DFT results

Within r²SCAN, CaPd9In2 (No. 123) is found to have a mean Bader charge (Ca) of 1.33 e, a mean Bader charge (Pd) of -0.34 e and a mean Bader charge (In) of 0.86 e. Within DD-RSH-CAM, nitrogen at the tellurium position in Ag2GeTe2S (No. 36) is found to have a transition level above valence band (0/-1) of 0.05 eV and a transition level below conduction band (0/-1) of 0.74 eV. Within r2SCAN+U, Li4PbNiO6 (C2) is found to have an energy above hull of 26 meV/atom, a density of 5.67 g/cm³ and a formation energy with spin-orbit coupling of -1.586 eV/atom. Within r²SCAN, CsK3Zn2Sn2 (No. 6) is found to have an energy above hull of 13 meV/atom, a cohesive energy of 1.83 eV/atom, a density of 3.40 g/cm³ and a formation energy with spin-orbit coupling of -0.242 eV/atom.